Calculated properties

| Crystal | Space group | Case | Method | Result |
|---|---|---|---|---|
| Zr₄ScN₄ (310) surface | I4/m | - | the study of adsorption in HSE06+D4 (starting from r²SCAN's structures) | adsorption energy of hydrogen from HSE06 with the D4 dispersion correction -0.77 eV |
| Mo6RuGa | Pm-3 | (100) surface | the study of adsorption in HSE06+D4 (starting from r²SCAN's structures) | adsorption energy of hydrogen from HSE06 with the D4 dispersion correction -1.17 eV |
| Ni₂Sb (100) surface | C2/m | - | the study of adsorption in HSE06+D4 (starting from r²SCAN's structures) | adsorption energy of hydrogen from HSE06 with the D4 dispersion correction 0.00 eV; adsorption energy E_ads of CO calculated using HSE06 with the D4 dispersion correction -1.23 eV; HSE06-D4 adsorption energy of H relative to that of CO 1.23 eV |
| In₂CdGeP₄ (102) surface | I4̄2m | slab: large | the study of adsorption in HSE06+D4 (starting from r²SCAN+rVV10's structures) | adsorption energy of hydrogen from HSE06 with the D4 dispersion correction -0.31 eV |